1. amorphous Al₂O₃-SiO₂-ZrO₂ (molar ratio 44.9:40.6:14.5): r²SCAN+rVV10 (remark: a learned potential made the glass) mass density (ρ) 3.160 g/cm³, Young's modulus of elasticity 113.358 GPa, average cation coordination 4.505, bond length (mean) 1.804 angstrom, E_form -3.159 eV per atom